crystal & symmetry & functional & result & expt. \\
\hline
BaNb₂O₆ (barium metaniobate) & P4/m & r²SCAN shifted to the HSE06 gap & long-wavelength index of refraction 2.22; ion-clamped dielectric constant 4.94; refractive index at 589 nm 2.31; long-wavelength refractive-index anisotropy 0.084; optical anisotropy Δn (589 nm) 0.107; constringence 19 & - \\
Li₂PdTeO₆ & R3 & r²SCAN shifted to the HSE06 gap & long-wavelength index of refraction 2.18; ion-clamped dielectric constant 4.74; refractive index at 589 nm 2.28; long-wavelength refractive-index anisotropy 0.217; optical anisotropy Δn (589 nm) 0.260; constringence 15 & - \\
Si (silicon) & Cmcm & r²SCAN shifted to the HSE06 gap & long-wavelength index of refraction 3.09; ion-clamped dielectric constant 9.55; refractive index at 589 nm 3.53; long-wavelength refractive-index anisotropy 0.023; optical anisotropy Δn (589 nm) 0.051; photon energy at which the direct absorption coefficient reaches 1 μm⁻¹ 2.22 eV & Si (Fd-3m): refractive index = 3.49 (at 1350 nm), electronic permittivity = 11.8 (from refractive index extrapolated to long wavelength) \\
RbEu3F10 & Fm-3m & r²SCAN shifted to the HSE06 gap & long-wavelength index of refraction 1.51; ion-clamped dielectric constant 2.28; refractive index at 589 nm 1.52; constringence 87; photon energy at which the direct absorption coefficient reaches 1 μm⁻¹ 5.12 eV; calculated absorption threshold measured from the band-gap energy 0.00 eV & - \\
Ba₂NdRuO₆ & C2/m & r²SCAN shifted to the HSE06 gap & long-wavelength index of refraction 2.24; ion-clamped dielectric constant 5.03; refractive index at 589 nm 2.37; long-wavelength refractive-index anisotropy 0.027; optical anisotropy Δn (589 nm) 0.047; photon energy at which the direct absorption coefficient reaches 1 μm⁻¹ 2.97 eV & - \\
CaF2 & P42/mnm & r²SCAN shifted to the HSE06 gap & long-wavelength index of refraction 1.41; ion-clamped dielectric constant 1.98; refractive index at 589 nm 1.41; long-wavelength refractive-index anisotropy 0.024; optical anisotropy Δn (589 nm) 0.025; constringence 100 & CaF2 (Fm-3m): refractive index = 1.4 (approximate), size of the birefringence = 0.0025 (evaporated film, from columnar microstructure, optic axis normal to film); CaF2 (fluorite, Fm-3m): electronic permittivity = 2.045 \\
Tl2Cr2SnS6 & P-31m & r²SCAN shifted to the HSE06 gap & long-wavelength index of refraction 2.84; ion-clamped dielectric constant 8.08; refractive index at 589 nm 3.28; long-wavelength refractive-index anisotropy 0.016; optical anisotropy Δn (589 nm) 0.183; photon energy at which the direct absorption coefficient reaches 1 μm⁻¹ 2.00 eV & - \\
Ac₂SeF₄ & R-3m & r²SCAN shifted to the HSE06 gap & long-wavelength index of refraction 1.95; ion-clamped dielectric constant 3.78; refractive index at 589 nm 1.99; long-wavelength refractive-index anisotropy 0.003; optical anisotropy Δn (589 nm) 0.009; constringence 29 & - \\
Na2SrVCl6 & R3 & r²SCAN+U+rVV10 shifted to the HSE06 gap & long-wavelength index of refraction 1.66; ion-clamped dielectric constant 2.76; refractive index at 589 nm 1.68; long-wavelength refractive-index anisotropy 0.002; optical anisotropy Δn (589 nm) 0.002; constringence 47 & - \\
KAg₂NbBr₈ & P-1 & r²SCAN+rVV10 shifted to the HSE06 gap & long-wavelength index of refraction 2.49; ion-clamped dielectric constant 6.21; refractive index at 589 nm 2.48; long-wavelength refractive-index anisotropy 0.340; optical anisotropy Δn (589 nm) 0.701; photon energy at which the direct absorption coefficient reaches 1 μm⁻¹ 0.95 eV & - \\
Ca₅MgCl₁₂ & C2/m & r²SCAN+rVV10 shifted to the HSE06 gap & long-wavelength index of refraction 1.68; ion-clamped dielectric constant 2.82; refractive index at 589 nm 1.70; long-wavelength refractive-index anisotropy 0.037; optical anisotropy Δn (589 nm) 0.039; constringence 47 & - \\
C₂₂H₁₂F₈N₆NiO₂ & P-1 & r²SCAN+rVV10 shifted to the HSE06 gap & long-wavelength index of refraction 1.86; ion-clamped dielectric constant 3.45; refractive index at 589 nm 1.95; long-wavelength refractive-index anisotropy 0.548; optical anisotropy Δn (589 nm) 0.691; constringence 8.5 & - \\
KBeCrO3 & P21/m & r²SCAN+U shifted to the HSE06 gap & long-wavelength index of refraction 1.78; ion-clamped dielectric constant 3.18; refractive index at 589 nm 1.81; long-wavelength refractive-index anisotropy 0.124; optical anisotropy Δn (589 nm) 0.136; constringence 40 & - \\
C₁₆H₁₆N₂O & P-1 & r²SCAN+rVV10 shifted to the HSE06 gap & long-wavelength index of refraction 1.88; ion-clamped dielectric constant 3.52; refractive index at 589 nm 1.98; long-wavelength refractive-index anisotropy 0.405; optical anisotropy Δn (589 nm) 0.551; constringence 8.8 & - \\
MnTaMoO₆ & P4₂nm & r²SCAN+U shifted to the HSE06 gap & long-wavelength index of refraction 2.53; ion-clamped dielectric constant 6.42; refractive index at 589 nm 3.25; long-wavelength refractive-index anisotropy 0.200; optical anisotropy Δn (589 nm) 1.007; photon energy at which the direct absorption coefficient reaches 1 μm⁻¹ 1.90 eV & - \\
Sb(CH₃)(N₃)₂ & P-1 & r²SCAN+rVV10 shifted to the HSE06 gap & long-wavelength index of refraction 2.03; ion-clamped dielectric constant 4.10; refractive index at 589 nm 2.11; long-wavelength refractive-index anisotropy 0.511; optical anisotropy Δn (589 nm) 0.581; constringence 16 & - \\
Cs₂LiIr(CN)₆ & Fm-3m & r²SCAN shifted to the HSE06 gap & long-wavelength index of refraction 1.69; ion-clamped dielectric constant 2.87; refractive index at 589 nm 1.72; constringence 43; photon energy at which the direct absorption coefficient reaches 1 μm⁻¹ 7.11 eV; calculated absorption threshold measured from the band-gap energy 0.44 eV & - \\
LuUF₆ & Fm-3m & r²SCAN+U shifted to the HSE06 gap & long-wavelength index of refraction 1.44; ion-clamped dielectric constant 2.07; refractive index at 589 nm 1.46; photon energy at which the direct absorption coefficient reaches 1 μm⁻¹ 3.60 eV; calculated absorption threshold measured from the band-gap energy 1.42 eV; photon energy at which the direct absorption coefficient reaches 10 μm⁻¹ 4.00 eV & - \\
C₁₉H₁₅NO₅ & P-1 & r²SCAN+rVV10 shifted to the HSE06 gap & long-wavelength index of refraction 1.80; ion-clamped dielectric constant 3.23; refractive index at 589 nm 1.86; long-wavelength refractive-index anisotropy 0.287; optical anisotropy Δn (589 nm) 0.340; constringence 17 & - \\
TlSrMnBr₅ & C2/c & r²SCAN+U+rVV10 shifted to the HSE06 gap & long-wavelength index of refraction 1.82; ion-clamped dielectric constant 3.32; refractive index at 589 nm 1.87; long-wavelength refractive-index anisotropy 0.052; optical anisotropy Δn (589 nm) 0.058; constringence 26 & - \\
Pb(HF)2(AsF6)2 & P-1 & r²SCAN shifted to the HSE06 gap+SOC & long-wavelength index of refraction 1.46; ion-clamped dielectric constant 2.14; refractive index at 589 nm 1.47; long-wavelength refractive-index anisotropy 0.029; optical anisotropy Δn (589 nm) 0.030; constringence 64 & - \\
Sr₂SnS₅ & P2₁2₁2 & r²SCAN shifted to the HSE06 gap & long-wavelength index of refraction 2.39; ion-clamped dielectric constant 5.70; refractive index at 589 nm 2.55; long-wavelength refractive-index anisotropy 0.076; optical anisotropy Δn (589 nm) 0.098; photon energy at which the direct absorption coefficient reaches 1 μm⁻¹ 2.70 eV & - \\
Ba₂ScAlO₅ & Cm & r²SCAN shifted to the HSE06 gap & long-wavelength index of refraction 1.89; ion-clamped dielectric constant 3.58; refractive index at 589 nm 1.93; long-wavelength refractive-index anisotropy 0.020; optical anisotropy Δn (589 nm) 0.026; constringence 33 & - \\
C8H7ClO2S & P21/c & r²SCAN+rVV10 shifted to the HSE06 gap & long-wavelength index of refraction 1.81; ion-clamped dielectric constant 3.28; refractive index at 589 nm 1.86; long-wavelength refractive-index anisotropy 0.060; optical anisotropy Δn (589 nm) 0.061; constringence 22 & - \\
C11H19NO4 & P1 & r²SCAN+rVV10 shifted to the HSE06 gap & long-wavelength index of refraction 1.58; ion-clamped dielectric constant 2.48; refractive index at 589 nm 1.59; long-wavelength refractive-index anisotropy 0.091; optical anisotropy Δn (589 nm) 0.096; constringence 64 & - \\
Na3Tm2ScTe6 & C2/m & r²SCAN+rVV10 shifted to the HSE06 gap & long-wavelength index of refraction 2.63; ion-clamped dielectric constant 6.92; refractive index at 589 nm 2.98; long-wavelength refractive-index anisotropy 0.198; optical anisotropy Δn (589 nm) 0.381; photon energy at which the direct absorption coefficient reaches 1 μm⁻¹ 2.48 eV & - \\
C6H4F2 & P21/c & r²SCAN+rVV10 shifted to the HSE06 gap & long-wavelength index of refraction 1.71; ion-clamped dielectric constant 2.93; refractive index at 589 nm 1.75; long-wavelength refractive-index anisotropy 0.291; optical anisotropy Δn (589 nm) 0.319; constringence 26 & - \\
K₂MnSn₃O₈ & R3m & r²SCAN+U shifted to the HSE06 gap & long-wavelength index of refraction 1.74; ion-clamped dielectric constant 3.04; refractive index at 589 nm 1.78; long-wavelength refractive-index anisotropy 0.095; optical anisotropy Δn (589 nm) 0.110; photon energy at which the direct absorption coefficient reaches 1 μm⁻¹ 4.21 eV & - \\
CsLi₂TaSe₄ & Ama2 & r²SCAN+rVV10 shifted to the HSE06 gap & long-wavelength index of refraction 2.13; ion-clamped dielectric constant 4.55; refractive index at 589 nm 2.26; long-wavelength refractive-index anisotropy 0.032; optical anisotropy Δn (589 nm) 0.044; constringence 11 & - \\
K6Be8O11 & P-1 & r²SCAN shifted to the HSE06 gap & long-wavelength index of refraction 1.59; ion-clamped dielectric constant 2.53; refractive index at 589 nm 1.61; long-wavelength refractive-index anisotropy 0.019; optical anisotropy Δn (589 nm) 0.021; constringence 60 & - \\
InCrF₄ & C2/c & r²SCAN+U shifted to the HSE06 gap & long-wavelength index of refraction 1.94; ion-clamped dielectric constant 3.76; refractive index at 589 nm 2.07; long-wavelength refractive-index anisotropy 0.143; optical anisotropy Δn (589 nm) 0.231; photon energy at which the direct absorption coefficient reaches 1 μm⁻¹ 2.59 eV & - \\
YBiO4 & P21/c & r²SCAN shifted to the HSE06 gap & long-wavelength index of refraction 2.22; ion-clamped dielectric constant 4.95; refractive index at 589 nm 2.38; long-wavelength refractive-index anisotropy 0.092; optical anisotropy Δn (589 nm) 0.114; photon energy at which the direct absorption coefficient reaches 1 μm⁻¹ 2.46 eV & - \\